Simulation summary

When the (100) facet of LaPtGe$_{3}$ (space group P2/m, No. 10) (thickness t = 17.0 Å) is calculated with rev-vdW-DF2, the density of states within about 0.2 eV of the Fermi level is 0.395 states/eV per atom.
We ran r²SCAN on HfPdNi$_{2}$Ge$_{2}$ (space group P4mm, No. 99) ((001) plane strained biaxially by +3%, remaining dimensions unchanged) and found that its density of states within about 0.2 eV of the Fermi level is 0.950 states/eV per atom, its Drude plasma energy (mean over directions) is 3.595 eV, its Drude plasma energy (in the basal plane) is 3.961 eV, its resistivity times mean free path, ρλ (mean over directions) is 11.81 10⁻¹⁶ Ω m², its resistivity times mean free path, ρλ (in the basal plane) is 10.09 10⁻¹⁶ Ω m² and its resistivity times mean free path, ρλ (along c) is 17.95 10⁻¹⁶ Ω m².
We ran HSE06 on MnCo2Sn (space group Fm-3m) (+3% biaxial strain in the (001) plane, other dimensions held) and found that its density of states within about 0.2 eV of the Fermi level is 0.488 states/eV per atom, its spin polarisation near the Fermi level is -58.61 % and its largest spin moment on one atom is 4.194 μB. As measured, unstrained MnCo2Sn (L2_1, Fm-3m) has an ordered moment of 3.6 μB (for Mn).
When HfNiCuIn (space group F-43m) is calculated with HSE06, the density of states within about 0.2 eV of the Fermi level is 0.285 states/eV per atom and the mean Fermi velocity is 5.842 10⁵ m/s.
We ran rVV10+SOC on UNTe (space group P4/nmm, No. 129) (remark: doubtful) and found that its density of states within about 0.2 eV of the Fermi level is 1.427 states/eV per atom, its largest spin moment on one atom is 0.784 μB and its largest orbital moment on one atom, in size is 1.301 μB.
We ran HISS on Ti$_{4}$Se$_{5}$ (space group I4/m, No. 87) and found that its density of states within about 0.2 eV of the Fermi level is 0.243 states/eV per atom.
When CoBi (space group P6$_{3}$/mmc, No. 194) is calculated with LDA, the density of states within about 0.2 eV of the Fermi level is 0.759 states/eV per atom, the mean Fermi velocity is 4.482 10⁵ m/s, the shear modulus (Hill average) is 66.77 GPa, the Young's modulus (Hill average) is 172.3 GPa, the elastic constant C11 is 204.9 GPa and the elastic constant C12 is 97.35 GPa.
We ran rev-vdW-DF2 on MgLu$_{3}$O (space group Pm$\bar{3}$m, No. 221) and found that its density of states within about 0.2 eV of the Fermi level is 0.531 states/eV per atom.
When LaCoZn (space group P$\bar{6}$m2, No. 187) is calculated with WC, the density of states within about 0.2 eV of the Fermi level is 0.790 states/eV per atom and the mean Fermi velocity is 2.882 10⁵ m/s.
When bcc Si (space group Im$\bar{3}$m, No. 229) is calculated with r²SCAN, the density of states within about 0.2 eV of the Fermi level is 0.416 states/eV per atom and the mean Fermi velocity is 19.88 10⁵ m/s.
We ran HSE06 on CaAlF$_{6}$ (space group Fm$\bar{3}$m, No. 225) (uniaxially strained by -0.75% along [111]) (remark: doubtful: the cells may be in different spin or electronic states, so their differences needn't come from the stated change) and found that its density of states within about 0.2 eV of the Fermi level is 0.720 states/eV per atom, its energy relative to the unstrained cell is -4.182 meV/atom and its uniaxial stress, positive in tension is -0.220 GPa.
When Ti4C2AsP (space group P-6m2) (on the lattice of Ti4C2SbP) is calculated with r2SCAN-L, the density of states within about 0.2 eV of the Fermi level is 0.680 states/eV per atom.
When the (10$\bar{1}$0) facet of beta-Nb$_{2}$C (space group P$\bar{3}$1m, No. 162) (thickness t = 20.2 Å) is calculated with rev-vdW-DF2, the density of states within about 0.2 eV of the Fermi level is 0.521 states/eV per atom.
We ran MS-B86bl on Ta$_{2}$Co$_{2}$Al (space group P4/mbm, No. 127) (-1.5% isotropic strain within the (001) plane) and found that its density of states within about 0.2 eV of the Fermi level is 0.600 states/eV per atom and its mean in-plane stress, positive in tension is -3.653 GPa.
When Ru$_{3}$Te$_{2}$ (space group R32, No. 155) is calculated with mBEEF, the density of states within about 0.2 eV of the Fermi level is 1.097 states/eV per atom.
When CaZnAgSi$_{2}$ (space group I$\bar{4}$m2, No. 119) is calculated with WC, the density of states within about 0.2 eV of the Fermi level is 0.205 states/eV per atom.
When Lu$_{2}$CuO$_{4}$ (space group I4/mmm, No. 139) (at the lattice parameters of La$_{2}$CuO$_{4}$) is calculated with optB88-vdW, the density of states within about 0.2 eV of the Fermi level is 0.107 states/eV per atom.
When MgZr$_{2}$N (space group R$\bar{3}$m, No. 166) is calculated with r²SCAN, the density of states within about 0.2 eV of the Fermi level is 0.638 states/eV per atom, the mean Fermi velocity is 3.221 10⁵ m/s, the Drude plasma energy (mean over directions) is 3.566 eV, the Drude plasma energy (in the basal plane) is 3.710 eV, the Drude plasma energy (along c) is 3.258 eV and the resistivity times mean free path, ρλ (mean over directions) is 15.51 10⁻¹⁶ Ω m².
We ran r²SCAN on AgTlO$_{2}$ (space group R$\bar{3}$m, No. 166) and found that its density of states within about 0.2 eV of the Fermi level is 0.221 states/eV per atom and its mean Fermi velocity is 2.094 10⁵ m/s.
We ran r²SCAN on VCu$_{3}$ (space group Fm$\bar{3}$m, No. 225) and found that its density of states within about 0.2 eV of the Fermi level is 0.538 states/eV per atom and its mean Fermi velocity is 2.918 10⁵ m/s.
When Mn$_{2}$NiMoO$_{6}$ (space group R3, No. 146) (at 6 GPa) is calculated with r²SCAN (remark: doubtful), the density of states within about 0.2 eV of the Fermi level is 0.415 states/eV per atom and the largest spin moment on one atom is 4.193 μB.
When RuAg4 (space group R-3m) (on the lattice of RuPt4) is calculated with HSE06, the density of states within about 0.2 eV of the Fermi level is 0.331 states/eV per atom and the spin polarisation near the Fermi level is -24.11 %.
We ran PBEsol on TiNb2Si2 (space group P4/mbm) and found that its density of states within about 0.2 eV of the Fermi level is 0.284 states/eV per atom, its shear modulus (Hill average) is 132.1 GPa, its Young's modulus (Hill average) is 322.8 GPa, its elastic constant C11 is 366.0 GPa, its elastic constant C12 is 102.1 GPa and its elastic constant C13 is 120.5 GPa.
We ran PBEsol on CrCo$_{2}$Al (space group Fm$\bar{3}$m, No. 225) (-1% isotropic strain within the (001) plane) and found that its density of states within about 0.2 eV of the Fermi level is 0.988 states/eV per atom, its mean Fermi velocity is 1.243 10⁵ m/s, its spin polarisation near the Fermi level is 99.50 %, its largest spin moment on one atom is 1.460 μB, its energy relative to the unstrained cell is 1.664 meV/atom and its mean in-plane stress, positive in tension is -2.394 GPa.